DFT results

* Li₄Tb₃BiS₈ (R3̄m): DFT-r2SCAN mean Li Bader volume 4.0 Å³, mean Tb Bader volume 15.8 Å³, mean Bi Bader volume 20.6 Å³, mean S Bader volume 31.2 Å³
* KCrP₄O₁₂ (C2/m): r²SCAN+U mean K Bader volume 20.5 Å³, mean Cr Bader volume 7.6 Å³, mean P Bader volume 2.9 Å³, mean O Bader volume 16.4 Å³
* CuRhO3 (Cmmm): r²SCAN+U mean Cu Bader volume 9.9 Å³, mean Rh Bader volume 11.2 Å³, mean O Bader volume 10.3 Å³
* TiV₂B₂ (P4/mbm): DFT-r2SCAN mean Ti Bader volume 9.6 Å³, mean V Bader volume 10.1 Å³, mean B Bader volume 10.9 Å³